cubic LaPd₃ (Pm3̄m, no. 221)
functional: a learned potential, Reuss's bound at 300 K, on a structure that the potential relaxed and DFT didn't
Reuss bulk modulus at room temperature from a machine-learning interatomic potential: 119.3 GPa